Calculations on NaO6RuTe (P2/c) with r²SCAN+rVV10 yield a volumetric mass density of 5.03 g/cm³, an energy relative to competing phases of 7 meV/atom and an atomization energy per atom of 4.34 eV atom⁻¹.

With r2SCAN, we obtain for AlFO4Sr3 (I4/mcm) a volumetric mass density of 4.87 g/cm³, an energy relative to competing phases of -30 meV/atom and an atomization energy per atom of 5.71 eV atom⁻¹.